Simulation summary

Task: estimate the hybrid DFT (HSE06) result for Mg6Ga5N (space group R-3c).
Answer: calculated bandgap energy 0.00 eV